Computed values

Compound  Symmetry  Method  Result
Ag2ZrF7  C2/c  r2SCAN+rVV10  unit cell volume (40 atoms) 468.0 Å³
B5P2AsSb2  Imm2  PET-OMAD-S (machine-learned potential)  unit cell volume 284.9 Å³; number of formula units Z 2; volume per atom 14.25 Å³
Cs4Mg2SnSi  Amm2  LAK  unit cell volume (16 atoms) 732.8 Å³
mu-Nb7Co6  -  DFT (PBE)  unit cell volume (hexagonal axes) 558.3 Å³; number of atoms in the cell 39; volume per atom 14.32 Å³